Calculated properties

| Compound | Symmetry | Functional | Result |
|---|---|---|---|
| indium lead iodide In4PbI6 | Pbam, #55 | MACE-MPA-0 (machine-learned potential) | unit cell volume 914.9 Å³; number of formula units Z 2 |
| Cu3SSe2 | Cmcm | PBE | unit cell volume 456.6 Å³; number of formula units Z 4; volume per atom 19.02 Å³ |
| Bi3AsTe3 | P2_1/m, #11 | PBEsol | unit cell volume 456.3 Å³; number of atoms in the cell 14 |
| LiH | Fm-3m | PET-OMat-S (machine-learned potential) | unit cell volume (8 atoms) 63.82 Å³; volume per atom 7.978 Å³ |
| vanadium chromium hydride VCrH | Cm, #8 | PET-MAD-S 1.6 (machine-learned potential) | cell volume 53.42 Å³; number of atoms in the cell 6 |
| nickel gold silicide Ni4Au2Si7 | C2/m, #12 | PET-OMAD-S (machine-learned potential) | unit cell volume (26 atoms) 356.4 Å³ |
| vanadium molybdenum carbide V4MoC4 | I4/m, #87 | r²SCAN+rVV10 | unit cell volume 179.0 Å³; number of atoms in the cell 18 |
| Mn-Fe-Ga compound Mn9Fe4Ga11 | Cmmm, #65 | r2SCAN | unit cell volume (48 atoms) 670.6 Å³ |
| sodium sulfide Na2S2 | Pnnm, #58 | r2SCAN | volume of the conventional unit cell 189.4 Å³; number of atoms in the cell 8; volume per atom 23.67 Å³ |
| scandium indium chromium oxide ScInCr2O8 | P-3m1, #164 | r2SCAN | cell volume V (Z = 1) 191.4 Å³; volume per atom 15.95 Å³ |
| La-Ni-Rh compound LaNi2Rh3 | P6/mmm, #191 | r2SCAN | cell volume V (Z = 1) 96.24 Å³ |
| barium copper silver oxide Ba2Cu3AgO4 | C2/m, #12 | MACE-MPA-0 (machine-learned potential) | unit cell volume 351.2 Å³; number of formula units Z 2 |